W₇Ti (P4/mmm), dilute Cu impurity
functional: r2SCAN
remark: it replaces W; with a chemical potential of -0.03 eV for the replaced atom
enthalpy of dissolution of the solute from its elemental form: 1.74 eV

Ti₃SiN₂ (P6₃/mmc), dilute Co impurity
functional: r2SCAN
remark: it replaces Si; with a chemical potential of -0.39 eV for the replaced atom
enthalpy of dissolution of the solute from its elemental form: -0.01 eV

BaIrP (P213), dilute Pd solute
functional: r2SCAN
remark: it replaces Ir; with a chemical potential of -0.79 eV for the replaced atom
enthalpy of dissolution of the solute from its elemental form: -1.09 eV

GdFeO3-type RuSrO₃, dilute Mn impurity
functional: r2SCAN
remark: it replaces Ru; with a chemical potential of -1.27 eV for the replaced atom
enthalpy of dissolution of the solute from its elemental form: -3.95 eV

CsCl-type RuSi (Pm-3m), dilute Cr solute
functional: r2SCAN
remark: it replaces Si; with a chemical potential of -1.3 eV for the replaced atom
enthalpy of dissolution of the solute from its elemental form: -0.76 eV

VGe₂ (P6₂22), dilute P impurity
functional: r2SCAN
remark: it replaces Ge; with a chemical potential of 0.0 eV for the replaced atom
enthalpy of dissolution of the solute from its elemental form: -0.37 eV